Computed values

Task: estimate the PET-OMat-S (machine-learned potential) result for tetragonal FeRh₃Al₂ in P4/mmm, No. 123.
Answer: unit cell volume (Z = 1) 81.19 Å³